DFT results

- TiTaCo3Ir (R3m): PBEsol+DMFT Sommerfeld coefficient γ 40.206 mJ/(mol K²)
- Hf3Zr3CoAlIn (P-6): PBEsol+DMFT Sommerfeld coefficient γ 31.275 mJ/(mol K²)
- ordered Zr0.75Ti0.25Sb0.5As0.5 (P-6m2): PBEsol+DMFT Sommerfeld coefficient γ 1.654 mJ/(mol K²)
- BaNiIrSi2 (I-4m2): PBEsol+DMFT Sommerfeld coefficient γ 6.865 mJ/(mol K²)
- WCoPt (Imm2): PBEsol+DMFT Sommerfeld coefficient γ 7.371 mJ/(mol K²)
- AgCo2Sn4 (R-3m): PBEsol+DMFT Sommerfeld coefficient γ 10.955 mJ/(mol K²)
- PdAu2 (R-3m), (11-20) slab, 8.5 Å film: PBEsol+DMFT (remark: doubtful: the k-mesh, or the interpolation on it, may be too coarse) Sommerfeld coefficient γ 3.129 mJ/(mol K²)
- TaRhCoPt (Pmmm), +1% uniaxial strain along [001], other dimensions held: PBEsol+DMFT Sommerfeld coefficient γ 13.288 mJ/(mol K²)
- Nb4C5 (I4/m): PBEsol+DMFT Sommerfeld coefficient γ 7.956 mJ/(mol K²)
- WPd4 (I4/m): PBEsol+DMFT Sommerfeld coefficient γ 9.740 mJ/(mol K²)
- TiNb2Ga4 (I4/mmm), (101) slab, 4.2 Å film: PBEsol+DMFT Sommerfeld coefficient γ 14.623 mJ/(mol K²)
- RuIrO4 (I41md), (110) surface, 6.7 Å film: PBEsol+DMFT Sommerfeld coefficient γ 17.076 mJ/(mol K²)
- Rh3Cu2Ag2 (Cmcm): PBEsol+DMFT Sommerfeld coefficient γ 21.798 mJ/(mol K²)
- BaCo3Pb2 (P6/mmm): PBEsol+DMFT Sommerfeld coefficient γ 45.582 mJ/(mol K²)
- Hf8Ni4As3P (Cm), -0.75% biaxial strain in the (001) plane: PBEsol+DMFT Sommerfeld coefficient γ 26.91 mJ/(mol K²)
- YFe2BSi (I4mm): PBEsol+DMFT Sommerfeld coefficient γ 47.770 mJ/(mol K²)
- Au2Cr2O7 (C2/m): PBEsol+DMFT Sommerfeld coefficient γ 17.91 mJ/(mol K²)
- CoCu2Al3 (P3m1): PBEsol+DMFT Sommerfeld coefficient γ 10.440 mJ/(mol K²)
- La2Rh2Au (P2/m): PBEsol+DMFT Sommerfeld coefficient γ 7.650 mJ/(mol K²)
- Ta6W5Ru (Immm): PBEsol+DMFT Sommerfeld coefficient γ 15.11 mJ/(mol K²)
- Ru2Co2Ni5 (C2/m): PBEsol+DMFT Sommerfeld coefficient γ 77.391 mJ/(mol K²)
- YFe2P2 (I4/mmm), on the lattice of YRu2P2: PBEsol+DMFT Sommerfeld coefficient γ 15.285 mJ/(mol K²)
- TiCr3C2N2 (C2/m): PBEsol+DMFT Sommerfeld coefficient γ 10.144 mJ/(mol K²)
- CaRhAs (P2_13): PBEsol+DMFT Sommerfeld coefficient γ 1.722 mJ/(mol K²)
- HfZr3Co4 (Pmmm): PBEsol+DMFT Sommerfeld coefficient γ 34.080 mJ/(mol K²)
- Co5Al4Pb (P4/mmm): PBEsol+DMFT Sommerfeld coefficient γ 16.20 mJ/(mol K²)
- Mg2Co2Ga3 (C2/m), +2% biaxial strain in the (001) plane: PBEsol+DMFT Sommerfeld coefficient γ 13.629 mJ/(mol K²)
- Co2In2SnBi (Cm): PBEsol+DMFT Sommerfeld coefficient γ 15.642 mJ/(mol K²)
- TiTaNbC3 (P-3m1): PBEsol+DMFT Sommerfeld coefficient γ 4.764 mJ/(mol K²)
- PtPdPb4 (P4/mmm): PBEsol+DMFT Sommerfeld coefficient γ 7.572 mJ/(mol K²)
- CoSn2 (I4/mcm): PBEsol+DMFT Sommerfeld coefficient γ 4.692 mJ/(mol K²)
- Mn2Fe3Pt3 (R3m), at 12 GPa: PBEsol+DMFT Sommerfeld coefficient γ 101.92 mJ/(mol K²)